formula, space group, theory, remark, ΔH_mix relative to LaTl (Pm-3m) and LaZn (Pm-3m) [meV per atom]
La3Tl2Zn, P-3m1, DFT-LDA, doubtful: it includes the strain energy of another functional's geometry, 28.25